DFT results

SiGeS₂Se₂ in No. 1 | PET-OMAD-S+D3(BJ) (machine-learned potential) | cell volume V 268.5 Å³ | number of atoms in the cell 12
Nb₆AlGa in No. 115 | SevenNet-0 (machine-learned potential) | volume of the unit cell 281.7 Å³ | number of formula units Z 2